DFT results

r²SCAN+rVV10 with HSE06 band edges predicts that cubic LaPt$_{2}$(100) deposited on tetragonal SnO(001) (remark: this method failed a lab check: a barrier's change between two metals on one substrate) has a Schottky barrier to the conduction band of -0.19 eV and a Schottky barrier to the valence band of 0.43 eV.
r²SCAN+SOC gives p-type carriers in Hg$_{2}$CdTe$_{2}$S [Cmc2$_{1}$, no. 36] (remark: The undoped crystal's own electrons and holes change the coefficient by 10 μV/K or more up to 10¹⁸ per cm³ at 300 K, up to 10¹⁹ at 600 K and up to 10²⁰ at 900 K, and the second set's often at heavier doping and lower temperature too. Those values, of which some even have their sign reversed, hang on the gap, and on giving electrons and holes the same relaxation time. r2SCAN usually makes a gap too narrow. HSE06 gives these bands a gap of 0.47 eV) a 600 K Seebeck coefficient when doped to 1e+18 carriers per cubic centimeter of -98 uV/K, a 600 K Seebeck coefficient when doped to 1e+19 carriers per cubic centimeter of 150 uV/K, a 600 K Seebeck coefficient when doped to 1e+20 carriers per cubic centimeter of 201 uV/K and a 600 K Seebeck coefficient when doped to 1e+21 carriers per cubic centimeter of 68 uV/K.